At the r²SCAN level, BiSc3Te2 (space group Immm) shows a unit cell volume (12 atoms) of 312.6 Å³ and a volume per atom of 26.05 Å³.
At the GGA-PBEsol level, Co3Sn2Ge2 (space group Immm) shows a unit cell volume of 210.0 Å³, a number of atoms in the cell of 14 and a volume per atom of 15.00 Å³.
At the r²SCAN level, Na2LiMoO3F3 (space group R3) shows a unit cell volume (hexagonal axes) of 364.3 Å³ and a number of formula units Z of 3.
At the GGA-PBE level, delta-Pd2Al3 shows a cell volume V (Z = 1) of 81.25 Å³.